{"formula": "Sn₃ZnO₄", "sg": "Pmm2, #25", "case": "isolated sheet, layer number N = 1", "xc": "PBE+D3(BJ)", "calculated lowest direct bandgap [eV]": 2.626}
{"formula": "Ba3Al2Te6", "sg": "C2/c", "xc": "r²SCAN+rVV10", "heat of formation [eV per atom]": -1.42}
{"formula": "CaMgGe", "sg": "P4/nmm, #129", "xc": "DFT-r2SCAN", "calculated Kane energy EP of the lowest direct interband transition [eV]": 0.00}
{"formula": "K₂CrS₂", "sg": "Ibam, #72", "case": "double counting: following, kelvin: 600", "xc": "PBEsol+DMFT at 600 K", "share of the density of states projected onto magnetic ions at the poorer edge of that gap [%]": 0.0}
{"formula": "magnesium germanium phosphide", "sg": "P4̄m2, #115", "xc": "DFT-HSE06", "magnetization M [Bohr magnetons per atom]": 0.00}
{"formula": "Hf₃TiN₂Cl₄", "sg": "P3m1, #156", "xc": "r²SCAN+rVV10", "width of the photon-energy range with indefinite permittivity [eV]": 1.20, "CIE 1976 a,b chroma": 10, "L* value": 71, "a* value": -2, "b*": 10, "lowest principal plasma energy [eV]": 0.34}
{"formula": "hcp Re", "sg": "P63/mmc", "xc": "PET-MAD-S 1.6 (machine-learned potential)", "remark": "without LO-TO splitting", "highest optical phonon frequency at Γ [cm⁻¹]": 120}
{"formula": "Cs3TlPb4", "sg": "Cmcm", "xc": "DFT-HSE06", "calculated min. direct gap [eV]": 0.99}
{"formula": "ZnTiSb₂", "sg": "R3m, #160", "case": "isolated sheet, N = 3 layers", "xc": "PBE+D3(BJ)", "cleavage energy [J/m^2]": 0.58}
{"formula": "Al₃CrO₆", "sg": "R3, #146", "case": "double counting: following, kelvin: 1200", "xc": "PBEsol+DMFT at 1200 K, paramagnetic", "charge gap of the paramagnetic DMFT solution [eV]": 3.9, "DMFT long-time local moment along one axis in the paramagnetic state, maximum over sites [μB]": 2.9, "largest DMFT instantaneous on-site magnetic moment (z component) [μB]": 3.08}
{"formula": "Na3Pb2La3Se8", "sg": "C222", "xc": "DFT-r2SCAN", "heat of formation [eV per atom]": -1.68}
{"formula": "K₂Pb₂Te₃", "sg": "I2₁3, #199", "xc": "r²SCAN+rVV10", "calculated bandgap [eV]": 1.18}